ordered Al2S2Te0.5Se0.5 (No. 44); LDA (remark: doubtful: it includes the strain energy of another functional's geometry); heat of formation: -0.97 eV per atom
Ca4Cu (No. 221); LDA; heat of formation: 0.01 eV per atom